Task: estimate the HSE06 hybrid DFT result for a defect pair of an In atom occupying a Hf lattice site and an Y atom occupying a Hf lattice site in baddeleyite-type HfO2.
Answer: association energy for EF = Ev + Eg/2 (isolated defects minus complex) -0.16 eV and association energy for n-type limit, EF = Ec (isolated defects minus complex) -0.16 eV

Task: estimate the HSE06 hybrid DFT result for Zn on Ga's site next to interstitial Li in wurtzite GaN (P63mc).
Answer: association energy for p-type limit, EF = Ev (isolated defects minus complex) 0.40 eV, association energy for EF = Ev + Eg/2 (isolated defects minus complex) 0.74 eV, association energy for n-type limit, EF = Ec (isolated defects minus complex) 0.74 eV and association energy for neutral pair from neutral constituents (isolated defects minus complex) 3.60 eV